DFT results

When CoGa (B2, Pm-3m) is measured, the formation enthalpy is -71 kJ/mol, or -0.37 eV/atom. According to r2SCAN meta-GGA, monoclinic CoGa (C2/m) has a formation energy of -0.14 eV/atom.
According to r2SCAN meta-GGA, tetragonal Ti4CrAl3 (P4/mmm) has a formation energy of -0.30 eV/atom.
According to r2SCAN meta-GGA, Au2CuPbSe4 (I-42m) (remark: doubtful: it includes the strain energy of another functional's geometry) has a formation energy of -0.12 eV/atom.
At the r2SCAN meta-GGA level, rhombohedral Sc4Ir2PtZn (R-3m) shows a formation energy of -1.00 eV/atom.
According to DFT (PBEsol), rhombohedral K2H6SiO6 (R-3) has a formation energy of -1.61 eV/atom.
At the r2SCAN+D3 level, orthorhombic Mg2GeSe4 (Pnma) shows a formation energy of -1.00 eV/atom.
According to r2SCAN+rVV10, trigonal Y2SbBr2 (P-3m1) has a formation energy of -1.72 eV/atom.
At the r2SCAN meta-GGA level, cubic Mg3Pt2Ga (Fd-3m) shows a formation energy of -0.77 eV/atom.
According to r2SCAN meta-GGA, Sm5Pt2Sb (I4/mcm) has a formation energy of -1.07 eV/atom.
According to r2SCAN+rVV10, trigonal InZrSbO6 (P-31c) has a formation energy of -2.38 eV/atom.
At the r2SCAN+rVV10 level, trigonal Sr7CaN3 (P3m1) shows a formation energy of -0.58 eV/atom.
According to r2SCAN+rVV10, SbF5 (C2/c) has a formation energy of -2.43 eV/atom.
At the r2SCAN meta-GGA level, tetragonal Y2PdAg (P4/mmm) shows a formation energy of -0.60 eV/atom.
According to GAM, monoclinic Sc3In3Ga2N8 (P2/m) (remark: doubtful: it includes the strain energy of another functional's geometry) has a formation energy of -0.09 eV/atom.
According to r2SCAN+U, monoclinic Fe5O(PO4)3 (P21/m) has a formation energy of -2.08 eV/atom.
According to r2SCAN meta-GGA, ScCuOS (R-3m) has a formation energy of -2.14 eV/atom.
According to r2SCAN+rVV10, monoclinic C6H5NO4S (P21/c) has a formation energy of -0.30 eV/atom.
According to DFT-LDA, Zr4STe7 (P3m1) (remark: doubtful: it includes the strain energy of another functional's geometry) has a formation energy of -0.82 eV/atom.
At the r2SCAN+SOC level, CuAuSn (I4/mmm) (remark: doubtful: it includes the strain energy of another functional's geometry) shows a formation energy of -0.07 eV/atom.
At the r2SCAN meta-GGA level, TaRhIrPt (Pmmm) shows a formation energy of -0.71 eV/atom.
According to r2SCAN meta-GGA, TiPd9In2 (P4/mmm) has a formation energy of -0.56 eV/atom.
At the r2SCAN meta-GGA level, monoclinic Pt2P (P21) (ISPIN = 1) shows a formation energy of -0.40 eV/atom.
At the r2SCAN meta-GGA level, monoclinic Ca4Pt4Si3 (C2/c) shows a formation energy of -1.09 eV/atom.
At the BEEF-vdW level, C15 RbBi2 shows a formation energy of -0.33 eV/atom.